First-principles data

At the r2SCAN+rVV10 level, a triclinic CaGe2O5 (100)/rhombohedral YOF (01-12) stack, coincidence cell 2 shows a separation work of 0.952 J/m2, a minimum atom–atom distance between film and substrate of 2.22 Å and a potential step due to the interface dipole of 0.359 eV.
At the r2SCAN+rVV10 level, rhombohedral NiSe (nickel selenide) (space group R-3m) shows a bare intraband plasma frequency ħω_p of 4.67 eV, an unscreened plasma energy (minimum over polarisation directions) of 2.79 eV, a lowest bulk plasmon energy of 3.58 eV, a width of the transparency window above the plasmon of 0.00 eV, a negative of the ratio of the real to the imaginary part of the permittivity at 633 nm of 0.81 and a solar absorptance of an opaque sample of 39 %.
According to DFT (r2SCAN), cubic NbMnRuAl (space group F-43m) has a modulus of rigidity of 67.1 GPa, a Young's modulus of 177 GPa, a Poisson's ratio of 0.32, a mass per unit volume of 7.75 g cm⁻³, a bulk modulus of 162 GPa and a universal anisotropy index A^U of 2.5.
According to r2SCAN+DMFT at 600 K with a fixed double counting, tetragonal KMn4GeAs2 (space group P4/mmm) (double counting: fixed, bands: r2scan, kelvin: 600) has a relative change in resistivity for a tenfold reduction in the assumed scattering rate of 1 %, a paramagnetic PF (DMFT, 600 K) of 0.0 μW/(cm K²) and a κe(600 K) from paramagnetic DMFT of 3.0 W/mK.
According to r2SCAN+rVV10 with HSE06 band edges, P63/mmc Zr3Al3C5(0001) on P4/nmm PrOI(001) (remark: this method failed a lab check: a barrier's change between two metals on one substrate; 4f levels left out) has an n-SBH of 0.71 eV and a p-SBH of 3.61 eV.
According to DFT (r2SCAN), orthorhombic Y2NiPt (space group Amm2) has a dNN(Ni–Pt) of 2.66 Å and a dNN(Y–Ni) of 2.92 Å.
According to r2SCAN+rVV10 with HSE06 band edges, As on S's site in Se2S (space group C2) (in the growth that favours it most) has a defect formation enthalpy with the Fermi energy at midgap of 0.66 eV.
According to DFT (r2SCAN), monoclinic Zr2IrZn (space group P21/m) has a bare plasma frequency ωpl of 2.84 eV, a root-mean-square Fermi velocity of 3.66 ×10⁵ m/s, a ρ0 × λ of 23.8 ×10⁻¹⁶ Ω m², a lowest plasma frequency ωp of 2.33 eV, a Drude plasma energy (maximum over directions) of 3.15 eV and a ρλ product along the best axis of 19.4 ×10⁻¹⁶ Ω m².
At the DFT (r2SCAN) level, MgAu2Bi (space group P4/mmm) shows an absorptive part of the interband relative permittivity at 0.5 eV of 22, an absorptive part of the interband relative permittivity at 0.75 eV of 17, an absorptive part of the interband relative permittivity at 1 eV of 24, an absorptive part of the interband relative permittivity at 1.25 eV of 26, an absorptive part of the interband relative permittivity at 1.5 eV of 39 and an absorptive part of the interband relative permittivity at 2 eV of 30.
According to r2SCAN+rVV10 with HSE06 band edges, the N_S defect in orthorhombic Sr2SnS4 (space group Ama2) (site 4b at 0.25 0.07 0.81, in the growth that favours it most) has a formation energy E_f of the defect with charge +2 for a Fermi level at the top of the valence band of 1.89 eV, a formation energy E_f of the defect with charge 0 for a Fermi level at the top of the valence band of 3.57 eV and a formation energy E_f of the defect with charge -1 for a Fermi level at the top of the valence band of 5.05 eV.
According to DD-r2SCANH with spin-orbit coupling, monoclinic CdZnInSbTe2 (space group Cc) has a computed E_gap of 1.19 eV.
According to r2SCAN with HSE06 band edges, the Si_Sb defect in cubic K2AgSb3O9 (space group Pn-3) (remark: further charges may be stable) has a number of unpaired electrons in the 0 charge state of 1 and a number of unpaired electrons in the -1 charge state of 0.00.
According to DFT (r2SCAN), orthorhombic Y3RuSn2 (space group Pnma) has a density of states at the Fermi level of 0.64 per eV per atom.
At the r2SCAN+U shifted to the HSE06 gap level, rhombohedral Na2CdMnCl6 (space group R3) shows a n⊥c (λ = 589 nm) of 1.78 and a refractive index at 589 nm for light polarized along c of 1.77.
At the DFT (r2SCAN) level, rhombohedral RbBO2 (rubidium metaborate) (space group R-3c) shows a stiffness coefficient c11 of 69.2 GPa, a stiffness coefficient c12 of 34.0 GPa, a stiffness coefficient c13 of 23.5 GPa, a stiffness coefficient c33 of 29.5 GPa, a stiffness coefficient c44 of 9.8 GPa and a stiffness coefficient c14 of -1.8 GPa.
At the r2SCAN+rVV10 level, monoclinic AgInCl5 (space group C2/c) shows an in-plane me* of 16 m_0, an electron density-of-states effective mass of 8.5 m_0, an effective conduction band density of states (300 K) of 6.2e+20 per cm³, an energy of the next same-spin conduction band above the lowest conduction band of 2.81 eV, a hole effective mass mh* of 12 m_0 and an in-plane hole mass of 22 m_0.
Measurements on MgB12 (phase not stated) find a density of 2.44 g/cm³ (pycnometry). At the DFT (r2SCAN) level, cubic MgB12 (magnesium dodecaboride) (space group Fm-3m) shows a mass per unit volume of 2.50 g cm⁻³, a decomposition energy ΔEd (compound minus competing phases) of 90 meV atom⁻¹ and an E_coh of 5.86 eV/atom.
According to r2SCAN+rVV10, monoclinic LiAcPuTe3 (space group P21/m) has an energy above the convex hull of 43 meV atom⁻¹, an E_coh of 4.31 eV/atom, a mass per unit volume of 7.25 g cm⁻³ and a ΔEf with SOC of -1.486 eV/atom.
At the DFT (r2SCAN) level, tetragonal Pd9In2Bi (space group P4/mmm) shows a volume per atom of 16.4 Å^3/atom.
At the DFT (r2SCAN) level, rhombohedral Y2Zn2Se (space group R-3m) shows a ρλ product along the least favorable axis of 17.3 ×10⁻¹⁶ Ω m².
At the r2SCAN+rVV10 level, GdFeO3-type barium zirconium sulfide shows a Bader volume averaged over Ba sites of 26.3 Å3, a Bader volume averaged over Zr sites of 12.3 Å3 and a Bader volume averaged over S sites of 28.6 Å3.
At the DFT (r2SCAN) level, rhombohedral Cd4ZnS5 (space group R3m) shows a square of the largest thickness-shear coupling factor k of 2.8 %, a maximum effective transverse piezoelectric coefficient e31,f of 0.31 C m⁻² and a max. energy harvesting FoM of 1.2 GPa.
At the r2SCAN+rVV10 level, rhombohedral Na2ReCl6 (space group R-3) shows an electron eff. mass (ab plane) of 6.5 m_0 and an electron effective mass along c of 5.7 m_0.
According to DFT (r2SCAN), tetragonal CaNiIn5 (space group P4/mmm) has a compression modulus of 58 GPa.
At the DFT (r2SCAN) level, Mg14ZnSn (space group Amm2) shows a volume per atom of 22.0 Å^3/atom.
At the DFT (r2SCAN) level, tetragonal LaAu5Zn (space group I-4m2) shows a R(450 nm) of 50 %, a R(550 nm) of 61 %, a R(633 nm) of 64 % and a R(650 nm) of 63 %.
According to DFT (r2SCAN), orthorhombic AgAu4InSn2 (space group Pmm2) (remark: doubtful: it relaxed to a cell whose proportions differ from the given one's by over 8%) has a DOS near EF (about ±0.2 eV) of 0.373 states/eV per atom.
According to DFT (r2SCAN), hexagonal Ce2Mn3Cu9As7 (space group P-6) has a modulus of rigidity of 45 GPa.
At the r2SCAN + SOC level, orthorhombic Fe5Ni6Cu (space group Cmmm) shows a magneto-crystalline anisotropy energy density K_MCA of 0.076 MJ/m³, an anisotropy energy E_ani of 0.0058 meV per magnetic atom, a magnetocrystalline anisotropy field μ₀H_A of 0.12 T, a magnetic hardness parameter of 0.19, a theoretical (BH)_max of 141 kJ/m³ and a magnetic polarization J (spin only) of 1.65 T.
At the DFT (r2SCAN) level, tetragonal SrNdH5 (space group I41md) shows an energy separation between the two highest valence bands of 1.43 eV.
At the DFT (r2SCAN) level, tetragonal Ca2Cu2Ag (space group P4/mbm) shows a stiffness coefficient c11 of 60.8 GPa, a stiffness coefficient c12 of 43.3 GPa, a stiffness coefficient c13 of 42.4 GPa, a stiffness coefficient c33 of 64.4 GPa, a stiffness coefficient c44 of 28.2 GPa and a stiffness coefficient c66 of 22.5 GPa.
At the DFT (r2SCAN) level, the (10-2) surface of monoclinic CsNH2SO3 (cesium sulfamate) (space group P21/c) (outermost layer a half layer of H, subsurface N, a half layer of H and O) shows an outward relaxation of surface H atoms relative to the slab center of -0.01 Å.